First-principles data

- La₃Pt₂Zn₂Si₄ (space group No. 71): DFT (r2SCAN) bare intraband plasma frequency ħω_p 3.03 eV, lowest of the three principal unscreened plasma energies 2.32 eV, lowest plasmon energy ħω_pl 13.80 eV, solar-weighted absorptance of an optically thick sample 48 %, VLT (10 nm film) 24 %, spectral width of the hyperbolic regime 0.00 eV
- MnPd₄Pt (space group No. 65): DFT (r2SCAN) bare intraband plasma frequency ħω_p 5.35 eV, lowest of the three principal unscreened plasma energies 5.14 eV, lowest plasmon energy ħω_pl 23.38 eV, quasi-static Q_LSPR (−ε_1/ε_2) at 633 nm 0.49, solar-weighted absorptance of an optically thick sample 32 %, VLT (10 nm film) 21 %
- Y₂CuZn (space group No. 225): DFT (r2SCAN) bare intraband plasma frequency ħω_p 4.43 eV, lowest plasmon energy ħω_pl 12.26 eV, quasi-static Q_LSPR (−ε_1/ε_2) at 633 nm 0.08, solar-weighted absorptance of an optically thick sample 45 %, VLT (10 nm film) 38 %, avg. Im ε_inter for λ from 800 to 2500 nm 25
- Ag₅Al₄ (space group No. 139): DFT (r2SCAN) bare intraband plasma frequency ħω_p 5.98 eV, lowest of the three principal unscreened plasma energies 5.10 eV, lowest plasmon energy ħω_pl 12.98 eV, quasi-static Q_LSPR (−ε_1/ε_2) at 633 nm 1.0, solar-weighted absorptance of an optically thick sample 24 %, VLT (10 nm film) 23 %
- Ba₂Pt₄AgIn₃ (space group No. 115): DFT (r2SCAN) bare intraband plasma frequency ħω_p 4.18 eV, lowest of the three principal unscreened plasma energies 2.89 eV, lowest plasmon energy ħω_pl 10.33 eV, quasi-static Q_LSPR (−ε_1/ε_2) at 633 nm 0.51, solar-weighted absorptance of an optically thick sample 39 %, VLT (10 nm film) 38 %
- La₂Pd₂In (space group No. 71): DFT (r2SCAN) bare intraband plasma frequency ħω_p 3.71 eV, lowest of the three principal unscreened plasma energies 3.55 eV, lowest plasmon energy ħω_pl 10.76 eV, quasi-static Q_LSPR (−ε_1/ε_2) at 633 nm 0.23, solar-weighted absorptance of an optically thick sample 44 %, VLT (10 nm film) 33 %
- LaYPd₂Ga₂ (space group No. 164): DFT (r2SCAN) bare intraband plasma frequency ħω_p 4.21 eV, lowest of the three principal unscreened plasma energies 3.98 eV, lowest plasmon energy ħω_pl 12.53 eV, quasi-static Q_LSPR (−ε_1/ε_2) at 633 nm 0.48, solar-weighted absorptance of an optically thick sample 40 %, VLT (10 nm film) 43 %
- ScZr (space group No. 12): DFT (r2SCAN) bare intraband plasma frequency ħω_p 3.09 eV, lowest of the three principal unscreened plasma energies 2.70 eV, lowest plasmon energy ħω_pl 6.61 eV, solar-weighted absorptance of an optically thick sample 42 %, VLT (10 nm film) 19 %, spectral width of the hyperbolic regime 0.00 eV